DFT results

KTlGa2Te3 (space group P2/m), (10-1) surface; r²SCAN+rVV10; surface energy 0.3 J/m²
MnFe2Ni (110) (space group P4mm), 6.9 Å thick layer; r²SCAN (remark: doubtful: it includes the strain energy of another functional's geometry); surface energy 1.5 J/m²
UPd2Al3 (30-31) (space group P6/mmm); r²SCAN; surface energy 1.7 J/m²
ZnO (zinc(II) oxide) (space group Cmmm), (041) slab; r²SCAN; surface energy 0.8 J/m²
HfGe2F8 (201) (space group C2/m), top layer Ge, then 2 F and F; r²SCAN+rVV10; surface energy 0.2 J/m²
CaCu6Ge2 (113) (space group P4/mmm); r²SCAN; surface energy 1.2 J/m²
WMo (100) (space group P4/nmm), 11.1 Å thick layer; N12 (remark: doubtful: it includes the strain energy of another functional's geometry); surface energy 3.4 J/m²
Sr12Ti10GeSiO36 (10-1) (space group P2/m); r²SCAN; surface energy 1.3 J/m²